Calculated properties

Task: estimate the r2SCAN result for orthorhombic Ga4IrBa (space group Pmma, no. 51).
Answer: σ_abs/V for a small spherical nanoparticle in water at λ = 400–700 nm 15 μm²/μm³ and σ_abs/V for a small spherical nanoparticle in water at λ = 700–1350 nm 5.6 μm²/μm³